crystal & space group & system & functional & remark & result \\
\hline
Ta2PdS6 & C2/m, #12 & tungsten-for-tantalum substitution & r2SCAN+rVV10 with HSE06 band edges & - & (0/1+) charge transition level above the VBM 0.26 eV; (0/1+) charge transition level below the CBM 0.05 eV \\
YAg2GaS4 & P1, #1 & zirconium-for-yttrium substitution, site 1a at 0.38 0.59 0.97 & HSE06 hybrid DFT & - & (1−/1+) charge transition level above the VBM 1.32 eV; (1−/1+) charge transition level below the CBM 0.44 eV \\
chalcopyrite zinc germanium arsenide & - & germanium self-interstitial & r2SCAN with HSE06 band edges & - & (0/2+) charge transition level above the VBM 0.65 eV; (0/2+) charge transition level below the CBM 0.38 eV \\
baddeleyite (zirconia) & - & chlorine-for-oxygen substitution paired with a nitrogen-for-oxygen substitution & HSE06 hybrid DFT & Cl_O–N_O(+5) may not be converged & (3+/5+) charge transition level above the VBM 1.34 eV; (3+/5+) charge transition level below the CBM 3.87 eV \\
silicon & - & substitutional gallium atom paired with a substitutional zinc atom & r2SCAN meta-GGA & - & (1−/0) charge transition level above the VBM 0.13 eV \\
a-HfO2 & - & titanium-for-hafnium substitution, mean over sites & HSE06 hybrid DFT & this method failed its lab check; a learned potential made the glass & (0/1+) charge transition level above the VBM 0.71 eV; (0/1+) charge transition level below the CBM 4.91 eV; (1−/0) charge transition level above the VBM 3.83 eV; (1−/0) charge transition level below the CBM 1.79 eV; (2−/1−) charge transition level above the VBM 5.19 eV; (2−/1−) charge transition level below the CBM 0.43 eV \\
Sr2MgH6 & P-3m1, #164 & chromium-for-magnesium substitution & HSE06 hybrid DFT & - & (1+/4+) charge transition level above the VBM 0.98 eV; (1+/4+) charge transition level below the CBM 2.74 eV; (0/1+) charge transition level above the VBM 2.48 eV; (0/1+) charge transition level below the CBM 1.24 eV; (1−/0) charge transition level above the VBM 3.25 eV; (1−/0) charge transition level below the CBM 0.47 eV \\
orthorhombic zinc tantalate & - & tantalum self-interstitial & HSE06 hybrid DFT & further charges may be stable & (1−/0) charge transition level above the VBM 4.47 eV; (1−/0) charge transition level below the CBM 0.18 eV \\
Ca6GaN5 & P63/mcm, #193 & praseodymium-for-calcium substitution & HSE06 hybrid DFT & 4f levels left out & (0/1+) charge transition level above the VBM 1.60 eV; (0/1+) charge transition level below the CBM 0.03 eV \\
ZnTi(BO3)2 & P21/c, #14 & zinc monovacancy & DD-RSH-CAM & - & (1+/2+) charge transition level above the VBM 1.55 eV; (1+/2+) charge transition level below the CBM 4.41 eV; (2−/1−) charge transition level above the VBM 2.02 eV; (2−/1−) charge transition level below the CBM 3.94 eV \\
Bi3SbTe6 & R-3m, #166 & interstitial hydrogen atom & DD-RSH-CAM & further charges may be stable & (1−/1+) charge transition level above the VBM 0.55 eV; (1−/1+) charge transition level below the CBM 0.00 eV \\
Ba3SrZn2W2O12 & R3m, #160 & tungsten monovacancy, site 3a at 0 0 0.87 & HSE06 hybrid DFT & - & (3+/4+) charge transition level above the VBM 0.48 eV; (3+/4+) charge transition level below the CBM 4.01 eV; (2+/3+) charge transition level above the VBM 1.66 eV; (2+/3+) charge transition level below the CBM 2.82 eV; (1+/2+) charge transition level above the VBM 1.89 eV; (1+/2+) charge transition level below the CBM 2.59 eV \\
C4H12CaO10 & P-1, #2 & nitrogen-for-oxygen substitution, site 2i at 0.18 0.52 0.41 & r2SCAN+rVV10 with HSE06 band edges & further charges may be stable & (1−/1+) charge transition level above the VBM 2.43 eV; (1−/1+) charge transition level below the CBM 3.71 eV \\
Ag2CdGeS4 & Pmn21 & Cd on Ge's site & HSE06 hybrid DFT & further charges may be stable & (0/1+) charge transition level above the VBM 0.04 eV; (0/1+) charge transition level below the CBM 1.72 eV; (2−/0) charge transition level above the VBM 0.82 eV; (2−/0) charge transition level below the CBM 0.94 eV \\
tetragonal perovskite barium titanate & - & ruthenium-for-barium substitution & DD-RSH-CAM & further charges may be stable; By its imaginary polar vibration the perfect crystal would distort at 0 K, and these numbers are for the undistorted form & (2+/4+) charge transition level above the VBM 1.20 eV; (2+/4+) charge transition level below the CBM 3.14 eV; (1+/2+) charge transition level above the VBM 2.45 eV; (1+/2+) charge transition level below the CBM 1.89 eV; (0/1+) charge transition level above the VBM 2.80 eV; (0/1+) charge transition level below the CBM 1.54 eV \\
monoclinic Cu2SiS3 & - & sulfur monovacancy, site 4a at 0.37 0.42 0.12 & r2SCAN with HSE06 band edges & further charges may be stable & (1−/0) charge transition level above the VBM 1.77 eV; (1−/0) charge transition level below the CBM 0.68 eV; (2−/1−) charge transition level above the VBM 1.97 eV; (2−/1−) charge transition level below the CBM 0.48 eV \\
K3Al2As3 & P21/m & K vacancy, site 2e at 0.36 0.25 0.93 & HSE06 hybrid DFT & further charges may be stable & (1−/0) charge transition level above the VBM 0.12 eV; (1−/0) charge transition level below the CBM 1.97 eV \\
MgHgCd2Se4 & I-42m, #121 & iron-for-magnesium substitution & HSE06 hybrid DFT & - & (0/1+) charge transition level above the VBM 0.54 eV; (0/1+) charge transition level below the CBM 1.06 eV \\
α-SrCN2 & Pnma & Ba on Sr's site & DD-RSH-CAM & - & (2−/0) charge transition level above the VBM 6.09 eV; (2−/0) charge transition level below the CBM 0.31 eV \\
Cu6Zn3As4S12 & R3, #146 & copper monovacancy, site 9b at 0.04 0.59 0 & HSE06 hybrid DFT & - & (1−/0) charge transition level above the VBM 0.07 eV; (1−/0) charge transition level below the CBM 1.57 eV \\
2H-MoS2 & P63/mmc & Cl on S's site next to Ta on Mo's site & r2SCAN meta-GGA & - & (1−/0) charge transition level above the VBM 1.11 eV \\
magnesium orthosilicate & Cmc21, #36 & phosphorus-for-silicon substitution & HSE06 hybrid DFT & - & (1−/1+) charge transition level above the VBM 4.64 eV; (1−/1+) charge transition level below the CBM 2.11 eV \\
carlfriesite (CaTe3O8) & - & chlorine-for-oxygen substitution, site 8f at 0.1 0.24 0.12 & HSE06 hybrid DFT & - & (1−/1+) charge transition level above the VBM 2.41 eV; (1−/1+) charge transition level below the CBM 1.28 eV \\
beta-yttrium fluoride & - & magnesium-for-yttrium substitution & r2SCAN with HSE06 band edges & further charges may be stable & (1−/0) charge transition level above the VBM 2.59 eV; (1−/0) charge transition level below the CBM 7.67 eV \\
YBiO3 & Pnma, #62 & oxygen self-interstitial & HSE06 hybrid DFT & further charges may be stable & (2−/0) charge transition level above the VBM 0.93 eV; (2−/0) charge transition level below the CBM 3.01 eV \\
aluminum nitride & - & nitrogen self-interstitial paired with the nitrogen self-interstitial & r2SCAN meta-GGA & - & (1+/2+) charge transition level above the VBM 1.57 eV; (0/1+) charge transition level above the VBM 1.88 eV; (1−/0) charge transition level above the VBM 2.86 eV; (2−/1−) charge transition level above the VBM 2.82 eV \\
corundum (alumina) & - & zirconium-for-aluminum substitution paired with an interstitial hydrogen atom & HSE06 hybrid DFT & - & (0/2+) charge transition level above the VBM 4.26 eV; (0/2+) charge transition level below the CBM 3.85 eV; (1−/0) charge transition level above the VBM 6.98 eV; (1−/0) charge transition level below the CBM 1.13 eV; (2−/1−) charge transition level above the VBM 8.00 eV; (2−/1−) charge transition level below the CBM 0.11 eV \\
Cu2HgIn2S5 & Cm & Hg on In's site, site 2a at 0.79 0 0.81 & r2SCAN with HSE06 band edges & - & (1−/0) charge transition level above the VBM 0.03 eV; (1−/0) charge transition level below the CBM 0.72 eV \\
CsNa8B21O36 & I-4 & N on O's site, site 8g at 0.07 0.2 0.53 & r2SCAN with HSE06 band edges & - & (0/1+) charge transition level above the VBM 0.38 eV; (0/1+) charge transition level below the CBM 6.18 eV; (1−/0) charge transition level above the VBM 2.72 eV; (1−/0) charge transition level below the CBM 3.84 eV \\
ordered BeTe0.5S0.5 & I-42d, #122 & lithium-for-beryllium substitution & HSE06 hybrid DFT & further charges may be stable & (1−/0) charge transition level above the VBM 0.47 eV; (1−/0) charge transition level below the CBM 2.52 eV \\
SiSe2 & P21/c & As on Se's site, site 4e at 0.42 0.17 0.4 & HSE06 hybrid DFT & - & (0/1+) charge transition level above the VBM 0.33 eV; (0/1+) charge transition level below the CBM 2.75 eV; (1−/0) charge transition level above the VBM 1.60 eV; (1−/0) charge transition level below the CBM 1.49 eV \\
ordered Ba0.5Ca0.5Te2 & P4/nbm, #125 & iodine-for-tellurium substitution & r2SCAN+rVV10 with HSE06 band edges & - & (1−/0) charge transition level above the VBM 0.32 eV; (1−/0) charge transition level below the CBM 0.53 eV \\